First-principles data

DFT (PBEsol) predicts that tetragonal lanthanum silver selenide (La5AgSe8) (space group I-4, tetragonal) has a harmonic average of the effective mass of holes over crystal directions of 1.233 m0.

vdW-DF-C09 gives tetragonal La1 Li1 O1 Se1 (space group P4/nmm, tetragonal) a harmonic average of the effective mass of holes over crystal directions of 0.592 m0.

DFT (PBEsol) gives tetragonal WO3 (tungstic oxide) (space group P-421m, tetragonal) (-2.4% uniaxial strain along [001], other dimensions held) (remark: doubtful) a harmonic average of the effective mass of holes over crystal directions of 1.669 m0.

DFT (PBEsol) predicts that monoclinic Ge1 O8 Si2 Zn2 (space group C2/m, monoclinic) (remark: doubtful) has a harmonic average of the effective mass of holes over crystal directions of 2.417 m0.

DFT (LDA) predicts that CsIF6 (space group R-3) (remark: doubtful) has a harmonic average of the effective mass of holes over crystal directions of 3.980 m0.

TASK predicts that trigonal Cd3 S1 Te3 Zn1 (space group P3m1, trigonal) has a harmonic average of the effective mass of holes over crystal directions of 0.343 m0.

DFT (r2SCAN) predicts that orthorhombic Br3 Cl2 Cs2 I1 Sn2 (space group Amm2, orthorhombic) has a harmonic average of the effective mass of holes over crystal directions of 0.112 m0.

DFT (r2SCAN) gives cubic Cd4 O8 Si1 Sn1 (space group F-43m, cubic) (remark: doubtful) a harmonic average of the effective mass of holes over crystal directions of 1.331 m0.

AM05 predicts that tetragonal Ag1 K4 O2 Rb1 Te1 (space group P4/mmm, tetragonal) (remark: doubtful) has a harmonic average of the effective mass of holes over crystal directions of 2.076 m0.

DFT (PBEsol) gives tetragonal Ag1 Ba2 O6 Sb1 (space group I4/m, tetragonal) (-2.4% uniaxial strain along [001]) (remark: doubtful: two programs disagree under PBEsol) a harmonic average of the effective mass of holes over crystal directions of 1.316 m0.

r2SCAN+D3(BJ)-ATM predicts that a nanosheet of rhombohedral P1 S1 Y1 Zn1 (space group R-3m, rhombohedral) (2 layers) has a harmonic average of the effective mass of holes over crystal directions of 0.232 m0.

DFT (r2SCAN) gives rhombohedral Mg1 Pb4 Se3 Te2 (space group R-3m, rhombohedral) a harmonic average of the effective mass of holes over crystal directions of 0.168 m0.